We ran r2SCAN on Ti12Ga8N3F (R32, No. 155) (ISPIN = 1) and found that its volume is 13.5 Å³/atom. When CsInPo2 (I4/mcm, No. 140) is calculated with r²SCAN+rVV10, the quadrupole coupling size (In) is 41.5 MHz, the highest NQR line (In) is 6.91 MHz, the field gradient Vzz (Po) is -88.8 ×10²¹ V/m² and the field gradient's asymmetry (Po) is 0.35. When Cd2OS (I-42d, No. 122) is calculated with r2SCAN, the largest longitudinal e is 0.66 C/m², the largest longitudinal d is 12.5 pC/N, the largest shear d is 25.2 pC/N, the size of hydrostatic d is 0.0 pC/N, the largest longitudinal g is 115 mV m/N and the largest thickness coupling k2 is 3.7 %. We ran r2SCAN on LaMg5Pd2 (Immm, No. 71) and found that its interband ε2 (3 eV) is 5.5 and its interband ε2 (5 eV) is 3.2. When CuCoO2 delafossite (temperature: 300, mass of: Cu, mass: 6.9) is calculated with Boltzmann equation in r²SCAN+U+rVV10, with Cu's mass set to 6.9, the mean lattice thermal conductivity at 300 K by the Boltzmann equation in r2SCAN+U, with one element's mass changed is 127.81 W/(m K), the lattice thermal conductivity in its best direction at 300 K by the Boltzmann equation in r2SCAN+U, with one element's mass changed is 137.39 W/(m K), the lattice thermal conductivity in its worst direction at 300 K by the Boltzmann equation in r2SCAN+U, with one element's mass changed is 108.65 W/(m K), the ratio of the best direction's lattice thermal conductivity to the worst's at 300 K by the Boltzmann equation in r2SCAN+U, with one element's mass changed is 1.26, the mean lattice thermal conductivity with one isotope of each element at 300 K by the Boltzmann equation in r2SCAN+U, with one element's mass changed is 128.19 W/(m K) and the mean width of the phonons, as a share of their frequency, at 300 K by the Boltzmann equation in r2SCAN+U, with one element's mass changed is 0.70 %. We ran r²SCAN+rVV10 with HSE06 band edges on a vertical WSe2/WSeS heterostructure of monolayers (remark: this method failed a lab check: barrier for holes) and found that its hole barrier from the lower sheet into the upper is -0.644 eV. When CaYAgIn (F-43m, No. 216) is calculated with PET-MAD-S 1.6 (machine-learned potential), the lowest optical phonon at the zone centre (negative if imaginary) is 57.86 cm⁻¹. We ran r²SCAN+rVV10 on silicon magnesium oxynitride glass (Mg/(Si+Mg) = 0.09, N/(N+O) = 0.41) (remark: a learned potential made the glass) and found that its density is 2.718 g/cm³, its Young's modulus is 140.068 GPa, its mean coordination of the cations is 4.061, its mean bond length is 1.730 Å and its formation energy is -2.095 eV/atom. We ran LAK on rhombohedral caesium lead fluoride and found that its mean electron mass is 0.90 m_e. We ran r2SCAN on Co21Ge2B6 (Fm-3m, No. 225) and found that its net moment is 0.85 μB/atom. When it is measured, the saturation moment per atom is 0.406 μB (Cr23C6 type). We ran r2SCAN on NaBaPtH3 (P63/mmc, No. 194) and found that its energy of formation is -0.55 eV/atom. We ran r²SCAN+rVV10 with HSE06 band edges on a vertical WSe2/SbI3 heterostructure of monolayers (remark: this method failed a lab check: barrier for holes) and found that its hole barrier from the lower sheet into the upper is -1.204 eV. When CeP2S6 (P42/m, No. 84) is calculated with r²SCAN+rVV10, the mean electron mass is 47.00 m_e. We ran r2SCAN on ScMgAu4Al2 (R-3m, No. 166) and found that its permittivity at 633 nm (ε1) is -12 and its permittivity at 633 nm (ε2) is 16. When ordered AuIn1.5Ga4.5 (Immm, No. 71) is calculated with r2SCAN, the nearest neighbours (Ga–Ga) is 2.59 Å, the nearest neighbours (Au–Ga) is 2.65 Å and the nearest neighbours (In–Ga) is 3.01 Å. We ran r2SCAN on Ti2TaC (P21/m, No. 11) and found that its energy of formation is -0.47 eV/atom. When the (100) face of ordered HgTe0.5S0.5 (P-4m2, No. 115) (terminated by half a layer of HgTe over HgS) is calculated with r²SCAN+rVV10, the outer atoms move out from slab middle (Hg) is -1.00 Å and the outer atoms move out from slab middle (Te) is 0.41 Å. We ran r2SCAN on SrMnCuAs2 (I-4m2, No. 119) and found that its elastic constant (C11) is 124 GPa, its elastic constant (C12) is 26.7 GPa, its elastic constant (C13) is 43.6 GPa, its elastic constant (C33) is 71.6 GPa, its elastic constant (C44) is 19.7 GPa and its elastic constant (C66) is 30.7 GPa. When BaLa2 (I4/mmm, No. 139) is calculated with r2SCAN, the density is 5.18 g/cm³. We ran r2SCAN on glassy Co0.71Mo0.08P0.21 (remark: a learned potential made the glass) and found that its density is 8.29 g/cm³. We ran PBEsol on Bi3O4Cl (P4/mmm) and found that its lowest optical phonon at the zone centre (negative if imaginary) is 53.52 cm⁻¹, its mean electronic relative permittivity is 6.457 and its long-wavelength refractive index (mean over directions) is 2.541. We ran r2SCAN on K2Ag2GeS4 (Fddd, No. 70) and found that its energy above hull is 0.0 meV/atom, its cohesive energy is 3.37 eV/atom and its density is 3.66 g/cm³. We ran LDA on Y3Ni2Hg3 (P-62m, No. 189) and found that its density of states within about 0.2 eV of the Fermi level is 0.632 states/eV per atom. When YNi4Sn12 (Im-3) is calculated with r2SCAN, the mean Bader basin volume (Y) is 18.6 Å³, the mean Bader basin volume (Ni) is 15.4 Å³ and the mean Bader basin volume (Sn) is 25.2 Å³.